Calculated properties

Calculations on orthorhombic RhGeAs (Pmn21) with HSE06 yield a mass per unit volume of 8.34 g cm⁻³.
Calculations on Rb3CuCl5 (C2/c) with r2SCAN+rVV10 yield a mass per unit volume of 3.16 g cm⁻³, an energy above the convex hull of competing phases of 53 meV per atom and a cohesive energy per atom of 3.24 eV atom⁻¹.
With r2SCAN, we obtain for trigonal CuGa (P-3m1) a mass per unit volume of 7.85 g cm⁻³, an energy above the convex hull of competing phases of 99 meV per atom, a cohesive energy per atom of 3.38 eV atom⁻¹ and a total DOS at the Fermi energy of 0.20 per eV per atom.
Calculations on tetragonal Ag2ReI2Cl4 (I4/mmm) with r2SCAN+rVV10 yield a mass per unit volume of 5.44 g cm⁻³, an energy above the convex hull of competing phases of 170 meV per atom, a cohesive energy per atom of 2.96 eV atom⁻¹ and a total DOS at the Fermi energy of 0.35 per eV per atom.
With r2SCAN+rVV10, we obtain for monoclinic TaOCl2 (C2/m) a mass per unit volume of 5.59 g cm⁻³ and a cohesive energy per atom of 5.61 eV atom⁻¹.
With PBE, we obtain for orthorhombic Bi2WO6 (Aea2) a mass per unit volume of 8.80 g cm⁻³, an energy above the convex hull of competing phases of -32 meV per atom and a cohesive energy per atom of 5.28 eV atom⁻¹. As measured, Bi2WO6 (Pca21) has a density of 9.5 g/cm³.
With r2SCAN, we obtain for tetragonal MgCoH2 (P4/mmm) a mass per unit volume of 4.27 g cm⁻³, a cohesive energy per atom of 2.91 eV atom⁻¹ and a total DOS at the Fermi energy of 0.133 per eV per atom.
Calculations on cubic Cs2KIrBr6 (Fm-3m) with r2SCAN yield a mass per unit volume of 4.60 g cm⁻³, an energy above the convex hull of competing phases of 19 meV per atom and a cohesive energy per atom of 3.12 eV atom⁻¹.
Calculations on tetragonal LaOCl with r2SCAN yield a mass per unit volume of 5.33 g cm⁻³ and an energy above the convex hull of competing phases of -207 meV per atom. As measured, LaOCl (P4/nmm) has a density of 5.41 g/cm³.
With r2SCAN+rVV10, we obtain for K3Na2Se4I (R-3m) a mass per unit volume of 3.11 g cm⁻³ and a cohesive energy per atom of 2.89 eV atom⁻¹.
With PBE, we obtain for rhombohedral NdTeI (R-3m) a mass per unit volume of 4.96 g cm⁻³ and an energy above the convex hull of competing phases of 115 meV per atom.
Calculations on tetragonal EuRhAlH (P4/nmm) with r2SCAN yield a mass per unit volume of 6.95 g cm⁻³, an energy above the convex hull of competing phases of 183 meV per atom, a cohesive energy per atom of 4.04 eV atom⁻¹ and a total DOS at the Fermi energy of 0.80 per eV per atom.
Calculations on TbFeH3 (Pm-3m) (no spin) with PBE yield a mass per unit volume of 8.33 g cm⁻³ and a total DOS at the Fermi energy of 0.49 per eV per atom.
With r2SCAN+D4, we obtain for Hg2ZrCl5 (I4/m) a mass per unit volume of 4.70 g cm⁻³, an energy above the convex hull of competing phases of 84 meV per atom and a total DOS at the Fermi energy of 0.06 per eV per atom.
With r2SCAN, we obtain for orthorhombic CsKAuP (Ama2) a mass per unit volume of 5.17 g cm⁻³, an energy above the convex hull of competing phases of 25 meV per atom and a cohesive energy per atom of 2.65 eV atom⁻¹.
Calculations on PbI2 (Pmma) with r2SCAN+rVV10 yield a mass per unit volume of 5.95 g cm⁻³, an energy above the convex hull of competing phases of 25 meV per atom and a cohesive energy per atom of 2.71 eV atom⁻¹. When PbI2 (P-3m1) is measured, the cohesive energy is 1.97 eV per atom. When PbI2 (hexagonal, P-3m1) is measured, the density is 6160 kg/m³, or 6.16 g/cm³ (298 K).